La2Ni3Ru in R-3m, No. 166 by r2SCAN -> g(EF) 0.63 per eV per atom
La2YRh in Cmcm by r2SCAN -> g(EF) 0.98 per eV per atom
HfTi6Sn4 in R-3m, No. 166 by r2SCAN -> g(EF) 0.60 per eV per atom
Hf3WAl8 in R3m, No. 160 by r2SCAN -> g(EF) 0.38 per eV per atom
SrLaNi2Ge4 in Amm2 by r2SCAN -> g(EF) 0.43 per eV per atom
ScTi2Zn3 in P4/mmm, No. 123 by r2SCAN -> g(EF) 0.42 per eV per atom
TiFe2Al5 in I4/mmm, No. 139 by r2SCAN -> g(EF) 0.47 per eV per atom
Ta4Mo3Rh in Pmmm, No. 47 by r2SCAN -> g(EF) 0.59 per eV per atom
Fe8Al2Si in C2/m, No. 12 by r2SCAN -> g(EF) 0.58 per eV per atom
YTiMnGe2 in I-4m2 by r2SCAN -> g(EF) 0.44 per eV per atom
Hf2PdZn6 in P-3m1, No. 164 by r2SCAN -> g(EF) 0.53 per eV per atom
SrCaNi2P2 in P-3m1, No. 164 by r2SCAN -> g(EF) 0.66 per eV per atom
La3CoGa5 in P-62m, No. 189 by r2SCAN -> g(EF) 0.68 per eV per atom
CaPt2Ge3 in C2/m, No. 12 by r2SCAN -> g(EF) 0.32 per eV per atom
Hf2Fe2Al in Immm, No. 71 by r2SCAN -> g(EF) 0.53 per eV per atom
AgNi2VSe4 in P-42m, No. 111 by r2SCAN -> g(EF) 0.43 per eV per atom
La6Cu8P8O3 in C222, No. 21 by r2SCAN -> g(EF) 0.14 per eV per atom
nickel monophosphide in Cmc2_1, No. 36 by r2SCAN -> g(EF) 0.37 per eV per atom
Sc4CPS2 in P2/m by r2SCAN -> g(EF) 0.23 per eV per atom
SbSe2 in Cmcm, No. 63 by r2SCAN+rVV10 -> g(EF) 0.44 per eV per atom
La6Co2Cu in Immm, No. 71 by r2SCAN -> g(EF) 0.79 per eV per atom
In7Sn5 in Pmm2, No. 25 by r2SCAN -> g(EF) 0.47 per eV per atom
Zr5Co2In4 in Pbam, No. 55 by r2SCAN -> g(EF) 0.31 per eV per atom
La2Co2Zn in C2/c by r2SCAN -> g(EF) 0.58 per eV per atom